Calculated properties

formula; space group; method; remark; formation energy [eV per atom]
RbCaCO3F; P-6m2; DFT-r2SCAN; -; -2.60
MgCd2Zn3O6; P31m; DFT-HSE06; doubtful: it includes the strain energy of another functional's geometry; -1.54
Nb2AgSe2S4; C2/m; r2SCAN+rVV10; -; -0.76
Pb2Ir; Fm-3m; DFT-PBEsol; -; 0.16
Bi2Sb4Se9; P-1; HSE06+D3(BJ); doubtful: it includes the strain energy of another functional's geometry; -0.31
Na2TeI6; P-31m; r2SCAN+rVV10; -; -0.65
Rh4FeSi2; R-3m; DFT-r2SCAN; -; -0.68
ZnCdMg30O32; P4/mmm; DFT-r2SCAN; -; -2.86